Crystal  Space group  System  Theory  Remark  Result
tetragonal Cl₄Cu₂Zn  #111  on the lattice of Cu2ZnBr4  AM05  -  lowest q = 0 optical phonon frequency ν_opt (minus sign if imaginary) 49.05 cm-1
tetragonal CoNbRuSi₂  #119  -  PET-OMat-S (machine-learned potential)  -  lowest q = 0 optical phonon frequency ν_opt (minus sign if imaginary) 93.54 cm-1
hexagonal SnTa₃Te₆  #193  -  r2SCAN+rVV10  -  reflectance dip wavelength 400 nm; reflectivity at the bottom of the spectral dip 36 %
CaW deposited on alumina  -  -  r2SCAN with HSE06 band edges  a learned potential made the glass; doubtful  φBp 5.038 eV